At the r2SCAN + SOC level, tetragonal BeCu2SiS4 in I-42m shows a hole-band spin splitting of 0.00 meV and a conduction-band spin splitting of 0.00 meV.
According to r2SCAN + SOC, orthorhombic MgH2F4 in Fddd has a hole-band spin splitting of 0.00 meV, a linear-in-k valence-band spin-splitting parameter of 0.00 eV Å, a conduction-band spin splitting of 0.00 meV and a k-linear conduction-band spin-splitting coefficient of 0.00 eV Å.
At the r2SCAN + SOC level, monoclinic Tl2KCl4 in C2/m shows a hole-band spin splitting of 0.00 meV, a linear-in-k valence-band spin-splitting parameter of 0.00 eV Å, a conduction-band spin splitting of 0.00 meV and a k-linear conduction-band spin-splitting coefficient of 0.00 eV Å.
According to r2SCAN + SOC, Rb3K2AtO6 in C2/m has a hole-band spin splitting of 0.00 meV, a linear-in-k valence-band spin-splitting parameter of 0.00 eV Å, a conduction-band spin splitting of 0.00 meV and a k-linear conduction-band spin-splitting coefficient of 0.00 eV Å.
At the r2SCAN + SOC level, Bi2MoO6 in Pbca shows a hole-band spin splitting of 0.00 meV, a linear-in-k valence-band spin-splitting parameter of 0.00 eV Å, a conduction-band spin splitting of 0.00 meV and a k-linear conduction-band spin-splitting coefficient of 0.00 eV Å.
According to r2SCAN + SOC, monoclinic C2H8N10 in P21/c has a hole-band spin splitting of 0.00 meV, a linear-in-k valence-band spin-splitting parameter of 0.00 eV Å, a conduction-band spin splitting of 0.00 meV and a k-linear conduction-band spin-splitting coefficient of 0.00 eV Å.
According to r2SCAN + SOC, rhombohedral ScHgCl3 in R-3 has a hole-band spin splitting of 0.00 meV, a linear-in-k valence-band spin-splitting parameter of 0.00 eV Å, a conduction-band spin splitting of 0.00 meV and a k-linear conduction-band spin-splitting coefficient of 0.00 eV Å.
According to r2SCAN + SOC, monoclinic Bi2Sr2O2S3 in C2/m has a hole-band spin splitting of 0.00 meV, a linear-in-k valence-band spin-splitting parameter of 0.00 eV Å, a conduction-band spin splitting of 0.00 meV and a k-linear conduction-band spin-splitting coefficient of 0.00 eV Å.
At the r2SCAN + SOC level, triclinic Cr2Sr5N7 in P-1 shows a hole-band spin splitting of 0.00 meV, a linear-in-k valence-band spin-splitting parameter of 0.00 eV Å, a conduction-band spin splitting of 0.00 meV and a k-linear conduction-band spin-splitting coefficient of 0.00 eV Å.
At the r2SCAN + SOC level, triclinic C18H13Cl2NO2 in P-1 shows a hole-band spin splitting of 0.00 meV, a linear-in-k valence-band spin-splitting parameter of 0.00 eV Å, a conduction-band spin splitting of 0.00 meV and a k-linear conduction-band spin-splitting coefficient of 0.00 eV Å.
At the r2SCAN + SOC level, monoclinic ordered SrTe0.25Se0.75 in P2/c shows a hole-band spin splitting of 0.00 meV, a linear-in-k valence-band spin-splitting parameter of 0.00 eV Å, a conduction-band spin splitting of 0.00 meV and a k-linear conduction-band spin-splitting coefficient of 0.00 eV Å.
At the r2SCAN + SOC level, rhombohedral BiAgNa2Br6 in R3 shows a hole-band spin splitting of 0.00 meV, a linear-in-k valence-band spin-splitting parameter of 0.12 eV Å, a conduction-band spin splitting of 6 meV and a k-linear conduction-band spin-splitting coefficient of 0.11 eV Å.
At the r2SCAN + SOC level, orthorhombic ScAgSrTe3 in Cmcm shows a hole-band spin splitting of 0.00 meV, a linear-in-k valence-band spin-splitting parameter of 0.00 eV Å, a conduction-band spin splitting of 0.00 meV and a k-linear conduction-band spin-splitting coefficient of 0.00 eV Å.
At the r2SCAN + SOC level, tetragonal In2Sr3F12 in P4/mbm shows a hole-band spin splitting of 0.00 meV, a linear-in-k valence-band spin-splitting parameter of 0.00 eV Å, a conduction-band spin splitting of 0.00 meV and a k-linear conduction-band spin-splitting coefficient of 0.00 eV Å.
At the r2SCAN + SOC level, Ca2InVO6 in P21/c shows a hole-band spin splitting of 0.00 meV, a linear-in-k valence-band spin-splitting parameter of 0.00 eV Å, a conduction-band spin splitting of 0.00 meV and a k-linear conduction-band spin-splitting coefficient of 0.00 eV Å.
According to r2SCAN + SOC, triclinic C6H15AgF6N3P in P-1 has a hole-band spin splitting of 0.00 meV, a linear-in-k valence-band spin-splitting parameter of 0.00 eV Å, a conduction-band spin splitting of 0.00 meV and a k-linear conduction-band spin-splitting coefficient of 0.00 eV Å.